Calculated properties

We ran r2SCAN with HSE06 band edges on F_O in barium aluminum niobate [No. 225] (remark: further charges may be stable) and found that its zero-phonon transition energy for hole capture by the q = 0 defect is 3.64 eV, its dFC (hole capture, initial charge state 0) is 0.95 eV, its ⟨ħω⟩ (h⁺ capture, initial q = 0) is 78 meV, its lower bound on the Huang–Rhys factor S for hole capture in charge state 0 is 12.3, its ΔEb (classical, nonradiative hole capture, q = 0) is 1.89 eV and its luminescence band maximum for radiative capture of a hole by the defect with charge 0 is 2.68 eV.
When Ge1 N4 Sn1 Zn2 [No. 31] is calculated with r2SCAN, the bulk modulus K is 169 GPa.